First-principles data

Q: What does r2SCAN meta-GGA give for HfCoPdAl [F-43m]?
A: The formation energy is -0.66 eV/atom.

Task: estimate the HSE06+BSE result for KH$_{3}$NBr [P2$_{1}$].
Answer: binding energy of the lowest direct exciton 1.443 eV, energy of the lowest bright exciton 3.972 eV and refractive index at 589 nm with excitons 1.665

Q: What does r2SCAN meta-GGA give for CaCoC [P4$_{2}$/mmc]?
A: The density is 3.85 g/cm³, the energy above competing phases is 278 meV/atom and the states at Fermi level is 0.23 per eV per atom.

Q: What does r2SCAN meta-GGA give for NbCuZnGa [Pmmm]?
A: The volume is 14.5 Å³/atom.

Q: What does HSE06 hybrid DFT give for ferroelectric RbH$_{2}$PO$_{4}$?
A: The calculated band gap is 7.16 eV.

Task: estimate the r2SCAN meta-GGA result for La$_{4}$PtAl [P2$_{1}$/m].
Answer: field gradient Vzz (Al) 0.64 ×10²¹ V/m², field gradient's asymmetry (Al) 0.62, quadrupole coupling size (Al) 2.28 MHz and highest NQR line (Al) 0.643 MHz

Q: What does r2SCAN meta-GGA give for Sc$_{2}$RhPd [P4/mmm]?
A: The bulk modulus is 134 GPa.

Q: What does r2SCAN meta-GGA give for ordered Ba$_{0.5}$Ca$_{0.5}$O [Pnma] (at 300 K)?
A: The frequency below which heat is carried (50%) is 54 cm-1 and the frequency below which heat is carried (90%) is 244 cm-1.

Task: estimate the r2SCAN meta-GGA result for RuRhAl$_{2}$ [Fm-3m].
Answer: density 8.127 g/cm³, mean distance to the nearest neighbour 2.577 Å, lattice constant a 5.952 Å and mean distance from the Rh site to its 8 nearest neighbours 2.577 Å

Task: estimate the r2SCAN meta-GGA result for padmaite (BiPdSe).
Answer: states at Fermi level with spin-orbit coupling 0.43 per eV per atom

Task: estimate the r2SCAN meta-GGA result for Li$_{3}$YBi$_{2}$ [P-3m1].
Answer: nearest neighbours (Li–Bi) 2.78 Å, nearest neighbours (Li–Li) 2.89 Å and nearest neighbours (Y–Bi) 3.23 Å

Q: What does r²SCAN+SOC give for La$_{3}$Fe$_{2}$Ge$_{2}$N$_{3}$ [I4/mmm]?
A: The spin magnetisation is 0.30 T.

Task: estimate the r²SCAN+rVV10 result for LiAg2CuBr4 [Pmn21].
Answer: energy above hull 57 meV/atom, cohesive energy 2.94 eV/atom and density 4.81 g/cm³

Task: estimate the HSE06+SOC result for p-type transport in CsCu$_{2}$Br$_{3}$ [Cmcm].
Answer: Seebeck coefficient at 300 K (doping 1e+18 per cm³) 557 μV/K, Seebeck coefficient at 300 K (doping 1e+19 per cm³) 361 μV/K, Seebeck coefficient at 300 K (doping 1e+20 per cm³) 182 μV/K and Seebeck coefficient at 300 K (doping 1e+21 per cm³) 61 μV/K

Q: What does r²SCAN with HSE06 band edges give for Al on Sn's site in Be2SnGeP4 [I-4] (in the growth that favours it most)?
A: The formation energy with Fermi level at valence band top (charge 0) is 0.81 eV and the formation energy with Fermi level at valence band top (charge -1) is 0.85 eV.

Task: estimate the r2SCAN meta-GGA result for Pd$_{2}$PtGe [P4/mmm].
Answer: plasma frequency 2.31 eV, rms Fermi velocity 3.53 ×10⁵ m/s, resistivity times mean free path 33.7 ×10⁻¹⁶ Ω m², lowest plasma frequency 2.21 eV, highest plasma frequency 2.50 eV and resistivity times mean free path along best axis 26.8 ×10⁻¹⁶ Ω m²

Q: What does HSE06+SOC give for p-type transport in FeSe$_{2}$ [Pa-3]?
A: The highest power factor over relaxation time (900 K) is 41 ×10¹⁰ W/(m K² s).

Task: estimate the r2SCAN meta-GGA result for Si$_{7}$C [P-43m].
Answer: tensile strain at the peak stress 20 % and ideal tensile strength along a cube axis 23.3 GPa

Task: estimate the r²SCAN+rVV10 result for F-43m CuCl(110) deposited on R-3m B$_{6}$P(10-11).
Answer: shortest distance across 1.86 Å and interface dipole -1.12 eV

Task: estimate the HSE06 hybrid DFT result for a (110)-oriented Cs$_{2}$SeCl$_{6}$ surface [Fm-3m] (3.6 Å film).
Answer: calculated band gap 3.91 eV

Task: estimate the HSE06 hybrid DFT result for ordered Zr$_{0.5}$Ti$_{0.5}$Ru$_{2}$Sn [P4/mmm].
Answer: calculated band gap 0.57 eV

Q: What does Boltzmann equation in r²SCAN+U give for Ni2GeO4 [Fd-3m]?
A: The share of the lattice thermal conductivity that is tunnelling between modes at 300 K by the Boltzmann equation in r2SCAN+U is 1.48 % and the mean width of the phonons, as a share of their frequency, at 300 K by the Boltzmann equation in r2SCAN+U is 0.93 %.

Task: estimate the r²SCAN+U+rVV10 result for Cs$_{3}$CuCl$_{5}$ [I422].
Answer: energy above hull 22 meV/atom and density 3.54 g/cm³

Q: What does r²SCAN+rVV10 give for Ra$_{2}$Ca$_{2}$Bi$_{2}$O [I4/mmm]?
A: The electron density of states mass is 0.28 m_e, the effective density of conduction states at 300 K is 3.8e+18 per cm³, the distance to the next conduction band is 0.90 eV, the hole mass is 0.27 m_e, the hole density of states mass is 0.69 m_e and the effective density of valence states at 300 K is 1.4e+19 per cm³.